DFT results

1. Hf3Ru3SiAs2 (P-62m): r2SCAN meta-GGA cell volume V (Z = 1) 142.4 Å³
2. TaW2Nb (#216): r2SCAN meta-GGA cell volume V (16 atoms) 268.6 Å³, volume per atom 16.79 Å³
3. NICl (#2): PET-OMat-S+D3(BJ) (machine-learned potential) cell volume V (6 atoms) 189.6 Å³
4. Hg3Zn2S5 (#8): r2SCAN meta-GGA cell volume V 464.5 Å³, number of formula units Z 2, volume per atom 23.23 Å³
5. K2SnCd2Te4 (#12): PET-OMat-S (machine-learned potential) cell volume V 654.0 Å³, number of atoms in the cell 18
6. VGaO3 (#148): HSE06 hybrid DFT cell volume V (hexagonal axes, Z = 6) 296.5 Å³
7. BeICl (#12): r2SCAN+rVV10 cell volume V (Z = 4) 363.5 Å³, volume per atom 30.29 Å³
8. Au6In5 (#65): r2SCAN meta-GGA cell volume V 467.7 Å³, number of atoms in the cell 22
9. Heusler YPd2Sn: SOGGA cell volume V (16 atoms) 296.7 Å³
10. MoWS2Se2 (P2/m): HSE06+D3 cell volume V 228.1 Å³, number of formula units Z 2, volume per atom 19.01 Å³
11. Ga2Se3 (#178): DFT (PBEsol) cell volume V 738.4 Å³, number of formula units Z 6
12. AgScS2 (R3m): r2SCAN meta-GGA cell volume V (hexagonal axes, 12 atoms) 250.3 Å³
13. C54 TiSi2 (#70): r2SCAN meta-GGA cell volume V 335.3 Å³, number of atoms in the cell 24, volume per atom 13.97 Å³
14. GeAs2S4 (R-3m): r2SCAN+rVV10 cell volume V (hexagonal axes, Z = 3) 421.3 Å³, volume per atom 20.06 Å³
15. Ni2AuZn3 (#123): OFR2 cell volume V 77.09 Å³, number of atoms in the cell 6
16. marcasite-type OsSb2: DFT-LDA cell volume V 124.2 Å³, number of formula units Z 2, volume per atom 20.70 Å³